DFT results

indium orthoniobate (InNbO4) (C2/m, monoclinic), point defect N_O, site 4i at 0.25 0 0.65 by r2SCAN with HSE06 band edges => unpaired electrons (charge +3) 0.00, unpaired electrons (charge +2) 1, unpaired electrons (charge +1) 0.00, unpaired electrons (charge -1) 0.00
Mg4Sb2O9 (P-3c1, trigonal), point defect Mg_i by r2SCAN with HSE06 band edges (remark: further charges may be stable) => unpaired electrons (charge +2) 0.00, unpaired electrons (charge +1) 1
C14H14Cl2N4Zn (P21, monoclinic), point defect Se_Cl, site 2a at 0.39 0.02 0.13 by r2SCAN+rVV10 with HSE06 band edges => unpaired electrons (charge +1) 0.00, unpaired electrons (charge 0) 1, unpaired electrons (charge -1) 0.00
P2Te2O9 (Cc), interstitial O by r2SCAN with HSE06 band edges => unpaired electrons (charge +1) 1, unpaired electrons (charge 0) 0.00, unpaired electrons (charge -2) 0.00
Zn3In2Se6 (R3), Li on Zn's site by r2SCAN+rVV10 with HSE06 band edges (remark: further charges may be stable) => unpaired electrons (charge 0) 1, unpaired electrons (charge -1) 0.00
chalcopyrite MgGeSb2, point defect Mg_Ge by r2SCAN+rVV10 with HSE06 band edges (remark: further charges may be stable) => unpaired electrons (charge -1) 1, unpaired electrons (charge -2) 0.00
Mg2ZnP2 (P3m1), P vacancy, site 1a at 0 0 0.61 by r2SCAN with HSE06 band edges (remark: further charges may be stable) => unpaired electrons (charge +3) 0.00, unpaired electrons (charge +2) 1, unpaired electrons (charge +1) 0.00, unpaired electrons (charge 0) 1, unpaired electrons (charge -1) 0.00
Cu2MgSiS4 (I-42m, tetragonal), point defect V_S by r2SCAN with HSE06 band edges => unpaired electrons (charge +2) 0.00, unpaired electrons (charge 0) 0.00, unpaired electrons (charge -1) 1, unpaired electrons (charge -2) 0.00